Computed values

## SnMgBa4 (P4/mmm)
LAK results
remark: doubtful: it includes the strain energy of another functional's geometry
E_form: -0.24 eV atom⁻¹

## La8IrGa2 (C2/m)
r2SCAN results
E_form: -0.43 eV atom⁻¹